Computed values

PET-MAD-S 1.6 (machine-learned potential) run on half-Heusler ScPtSn finished: unit-cell volume (12 atoms) = 260.3 Å³
GGA-PBEsol run on Mg2Cd2TeS3 (Cm) finished: unit cell volume = 412.8 Å³, number of formula units Z = 2
PET-OMAD-S (machine-learned potential) run on ScYN2 (Pmmn) finished: volume of the unit cell (Z = 2) = 101.9 Å³
SCAN+rVV10 run on GdScO2 (R-3m) finished: conventional cell volume (hexagonal axes) = 205.7 Å³, number of formula units Z = 3
PET-OMat-S (machine-learned potential) run on GeSi2O6 (C2) finished: unit cell volume (Z = 2) = 245.5 Å³
r²SCAN run on Hf2Nb3BC4 (Cmcm) finished: unit cell volume = 472.4 Å³, number of atoms in the cell = 40
GGA-PBE run on Mo2FeCo3Ga2 (Pn-3m) finished: unit cell volume = 204.2 Å³, number of formula units Z = 2
r²SCAN run on BC2N (R3m) finished: cell volume (hexagonal axes, Z = 3) = 69.72 Å³
SOGGA run on SrAg2GaSi (I4mm) finished: cell volume = 200.9 Å³, number of formula units Z = 2, volume per atom = 20.09 Å³
GGA-PBE run on RbMgP (P4/nmm) finished: volume of the conventional unit cell = 164.3 Å³, number of atoms in the cell = 6
GGA-PBEsol run on MoPd3 (P6_3/mmc) finished: unit cell volume (8 atoms) = 116.6 Å³
GGA-PBE run on Rb2PbBi2 (Ibam) finished: cell volume (Z = 4) = 984.6 Å³
AM05 run on Cu3Au-type MnPt3 finished: unit cell volume = 57.67 Å³, number of atoms in the cell = 4
r2SCAN+rVV10 run on Hf5BeTe2 (I4/mcm) finished: unit cell volume (Z = 4) = 630.4 Å³
PET-OMat-S (machine-learned potential) run on Sc4MnCu3 (Pmmm) finished: unit cell volume (Z = 1) = 137.3 Å³, volume per atom = 17.16 Å³
HSE run on A15 V3Pb finished: cell volume V (8 atoms) = 122.3 Å³
r²SCAN run on Na3PO4 (I-42m) finished: unit cell volume (16 atoms) = 215.9 Å³
HSE run on PdPtAuCu2 (Cm) finished: volume of the unit cell = 144.2 Å³, number of atoms in the cell = 10
GFN1-xTB (tight binding) run on ordered In0.2Ga0.8P (R3m) finished: unit cell volume (hexagonal axes) = 689.7 Å³, number of atoms in the cell = 30, volume per atom = 22.99 Å³
r²SCAN run on Au (Im-3m) finished: unit cell volume (2 atoms) = 35.24 Å³
GGA-PBEsol run on Pb2RuSnO6 (I4/m) finished: volume of the conventional unit cell (20 atoms) = 257.1 Å³
HSE12+SOC run on Hf3In5 (Cmmm) finished: unit cell volume (Z = 2) = 347.1 Å³
GGA-PBEsol run on Ca2ZnO3 (Immm) finished: volume of the unit cell = 146.4 Å³, number of atoms in the cell = 12
PET-OMAD-S (machine-learned potential) run on Al2SbAs (F-43m) finished: cell volume = 1660 Å³, number of formula units Z = 16